Computed values

According to r2SCAN+rVV10, C7H7CoNO6 (C2/c) has a B$_{0}$ of 37 GPa. According to DFT (r2SCAN), Sr2RhIrZn6 (R-3m) (remark: metallic, and in good metals electrons carry most of the heat) has a B/G ratio of 3.64, a v$_{l}$ of 3.74 km s⁻¹, a speed of sound (transverse waves) of 1.68 km s⁻¹, an average sound speed v$_{avg}$ of 1.89 km s⁻¹, a θ$_{D}$ of 203 K and a κ$_{min}$ of 0.51 W m-1 K-1. At the DFT (r2SCAN) level, Mg3Zr (P4/nmm) shows a heat of formation of 0.00 eV atom⁻¹. At the r2SCAN+U level, monoclinic Fe$_{4}$MgNiO$_{8}$ (C2/m, No. 12) shows a DOS effective mass m$_{d}$* of the conduction band of 2.3 mₑ, an effective DOS N$_{c}$ (T = 300 K) of 8.5e+19 cm⁻³, an energy distance to the next-lowest conduction band with the same spin orientation of 0.35 eV, a separation between the spin-up and spin-down conduction band minima of 0.64 eV, a m$_{h}$* of 1.5 mₑ and a hole density-of-states effective mass of 0.96 mₑ. According to hybrid DFT (HSE06), CuAl5Se8 (P-42m) has a computed minimum vertical gap between the valence and conduction bands of 2.45 eV and a computed band-gap energy (incl. SOC) of 2.21 eV. At the DFT (r2SCAN) level, hexagonal Ba$_{6}$GeSn$_{2}$ (P$\bar{6}$2m, No. 189) shows an interband contribution to ε$_{2}$ at 3 eV of 11 and an interband contribution to ε$_{2}$ at 5 eV of 4.1. According to DFT (PBEsol), monoclinic As$_{2}$Ca$_{2}$Cd$_{2}$PSbSr$_{2}$ (Cm, No. 8) has a harmonic mean of the directional hole effective masses of 0.223 mₑ, a polycrystalline shear modulus in the Voigt-Reuss-Hill approximation of 26.61 GPa, a Hill-averaged Young's modulus of 66.29 GPa, a maximum zone-centre vibrational frequency of the computational cell of 243.6 cm^-1, a formation energy referenced to the Cmc21 phases of SrCaCdAsSb and SrCaCdAsP of 13.35 meV per atom and a Hill-averaged Poisson ratio of 0.246. At the DFT (r2SCAN) level, hexagonal Co$_{2}$MoP$_{4}$W (P$\bar{6}$m2, No. 187) shows an absorptive part ε$_{2}$ of the interband dielectric function averaged from 800 to 2500 nm of 16. At the DFT (PBEsol) level, monoclinic AlCaNi$_{3}$Zn (P2/m, No. 10) shows a lowest Γ-point phonon frequency excluding acoustic modes (imaginary reported as negative) of 118.7 cm^-1, an e-ph coupling constant of 0.242 and a mean free path of electrons at room temperature of 8.943 nm. According to hybrid DFT (HSE06), orthorhombic MgNaO$_{7}$P$_{2}$Rb (Cmc2$_{1}$, No. 36) has a computed E$_{gap}$ of 5.96 eV. At the r2SCAN+rVV10 level, orthorhombic AuRbS (Cmcm, No. 63) shows a hole effective mass along c of 0.58 mₑ, a hole effective mass along a of 1.4 mₑ and a hole effective mass along b of 3.4 mₑ. At the DFT (r2SCAN) level, monoclinic Ba$_{3}$Ir$_{2}$Zn (P2$_{1}$/c, No. 14) shows a main component V$_{zz}$ of the EFG tensor at Zn of -12.1 ×10²¹ V/m², an EFG asymmetry (Zn) of 0.04, a magnitude of e²qQ/h at the Zn site of 35.6 MHz and a highest nuclear quadrupole resonance frequency of zinc of 10.7 MHz. At the DFT (r2SCAN) level, the 193Ir Mössbauer effect in tetragonal Cd$_{2}$In$_{2}$IrLi$_{2}$Pt (P$\bar{4}$m2, No. 115) shows an Ir isomer shift relative to Ir metal of -0.41 mm/s. At the DFT (r2SCAN) level, ScRhPdSb (F-43m) shows a Re(ε) at 633 nm of 2.0 and an optical dielectric constant (imaginary part, 633 nm) of 12. According to hybrid DFT (HSE06), orthorhombic Hg$_{3}$S$_{2}$Se (Cmc2$_{1}$, No. 36) (cell parameters taken from Cd$_{3}$S$_{2}$Se) has a computed E$_{gap}$ of 0.32 eV. In the lab, BN (F-43m) shows a band gap of 6.36 eV (cubic). According to hybrid DFT (HSE06), cubic boron nitride has a computed E$_{gap}$ of 5.81 eV.